Ga1 P1 Ta4 (space group #124), point defect Pb_Ga, 1-in-4 replacement by SOGGA => DOS within ~0.4 eV of E_F 0.533 states/eV per atom
Mo2Zr2S5Te3 (space group P3m1), on the lattice of Mo2W2S5Te3 by LDA => DOS within ~0.4 eV of E_F 0.413 states/eV per atom, maximum local spin moment 0.000 μ_B
C4 Si1 Ta2 Zr4 (space group #12) by HSE03+SOC => DOS within ~0.4 eV of E_F 0.286 states/eV per atom
Sr3MgP (space group Pm-3m), As substituting for P, 1 in 8 by r2SCAN+SOC => DOS within ~0.4 eV of E_F 0.810 states/eV per atom
Al6 Co1 Cu3 (space group #156), point defect Zn_Al (site 6 of 6), 1-in-18 replacement by WC => DOS within ~0.4 eV of E_F 0.210 states/eV per atom
Hf1 N6 Nb3 Ta2 (space group #187), point defect O_N (next to 6 Nb), 1-in-24 replacement by HISS => DOS within ~0.4 eV of E_F 0.136 states/eV per atom
ScRh3B4 (space group P63/m), Mg substituting for Sc, 1 in 4 by r2SCAN => DOS within ~0.4 eV of E_F 0.203 states/eV per atom
V3Mo5N8 (space group P2/m), neutral V vacancy (site 1 of 2), 32-atom cell by HSE06 => DOS within ~0.4 eV of E_F 0.207 states/eV per atom, spin polarization around the Fermi energy -7.40 %, total magnetic moment per cell 0.422 μ_B, maximum local spin moment 1.713 μ_B
As1 Ru2 Si1 Sr1 (space group #107) by MS1 => DOS within ~0.4 eV of E_F 0.457 states/eV per atom
Ga1 O8 Pt3 (space group #166), point defect Ge_Ga, 1-in-4 replacement by LDA => DOS within ~0.4 eV of E_F 0.550 states/eV per atom
Fe6 Ga1 Ge1 (space group #123) by r2SCAN => DOS within ~0.4 eV of E_F 0.461 states/eV per atom, spin polarization around the Fermi energy -10.99 %, maximum local spin moment 2.618 μ_B
BaAg2CuF8 (space group I-4) by PBEsol => DOS within ~0.4 eV of E_F 0.292 states/eV per atom, spin polarization around the Fermi energy 34.80 %, maximum local spin moment 0.497 μ_B
Hf4 S1 Se6 Te1 (space group #156), neutral point defect V_Hf (site 2 of 4), supercell of 36 atoms by MS-PBEl => DOS within ~0.4 eV of E_F 0.237 states/eV per atom
C4 Ti2 V1 W1 (space group #166), point defect Zr_W, 1-in-4 replacement by r2SCAN+rVV10 => DOS within ~0.4 eV of E_F 0.358 states/eV per atom
Hf2 N4 Ti1 Zr1 (space group #156), point defect S_N (next to 6 Hf), 1-in-16 replacement by PBEsol => DOS within ~0.4 eV of E_F 0.303 states/eV per atom
Al2 Pt1 Ti1 (space group #123) by r2SCAN (remark: doubtful: the average over energy may be far from the value at the Fermi level itself, and can even change the other way) => DOS within ~0.4 eV of E_F 0.404 states/eV per atom